Computed values

When non-crystalline zinc aluminum indium silicon oxide (Al/(Zn+Al+In+Si) = 0.26, In/(Zn+Al+In+Si) = 0.13, Si/(Zn+Al+In+Si) = 0.06) is calculated with r2SCAN with HSE06's shift (remark: a learned potential made the glass), the n (λ = 633 nm) is 1.882. When non-crystalline zinc indium tungsten oxide (In/(Zn+In+W) = 0.16, W/(Zn+In+W) = 0.1) is calculated with r2SCAN with HSE06's shift (remark: a learned potential made the glass), the n (λ = 633 nm) is 2.108. When amorphous Ga39Al31Zn30 oxide is calculated with r2SCAN with HSE06's shift (remark: a learned potential made the glass), the n (λ = 633 nm) is 1.834. When non-crystalline indium magnesium gallium oxide (Mg/(In+Mg+Ga) = 0.29, Ga/(In+Mg+Ga) = 0.11) is calculated with r2SCAN with HSE06's shift (remark: a learned potential made the glass), the n (λ = 633 nm) is 2.017. When amorphous In88Ge12 oxide is calculated with r2SCAN with HSE06's shift (remark: a learned potential made the glass), the n (λ = 633 nm) is 2.081. We ran r2SCAN with HSE06's shift on amorphous B50N50 at 2.188 g/cm³ (remark: a learned potential made the glass; this method failed a lab check: refractive index) and found that its n (λ = 633 nm) is 1.978. When non-crystalline B:H (22 at.% H, 2.230 g/cc) is calculated with r2SCAN with HSE06's shift (remark: a learned potential made the glass; this method failed a lab check: refractive index), the n (λ = 633 nm) is 3.325. We ran r2SCAN with HSE06's shift on amorphous In70Zn30 oxide (remark: a learned potential made the glass) and found that its n (λ = 633 nm) is 2.178.